## lanthanum yttriate [Ibca]
DFT-HSE06 results
clamped-ion dielectric permittivity ε(∞): 3.62
index of refraction (n): 1.90
refractive index anisotropy (Δn): 0.009
reflectance in the transparent region below the gap: 0.097
electronic polarizability: 9.25 Å³ per formula unit

## KYSiS$_{4}$ [P2$_{1}$]
DFT-r2SCAN results
calculated minimum direct energy gap: 3.26 eV

## glassy Ta$_{22.3}$Zn$_{11}$O$_{66.7}$
r2SCAN with HSE06's shift results
remark: a learned potential made the glass
calculated optical band gap (Tauc): 4.708 eV
optical constant n at 633 nm: 2.077

## Ag$_{2}$InGaTe$_{2}$Se$_{2}$ [C2]
r2SCAN+rVV10 and r2SCAN results
elastic stiffness C44: 19.2 GPa
elastic stiffness C55: 9.8 GPa
elastic stiffness C66: 17.7 GPa
elastic stiffness C15: 1.5 GPa
elastic stiffness C25: 1.3 GPa
elastic stiffness C35: 1.3 GPa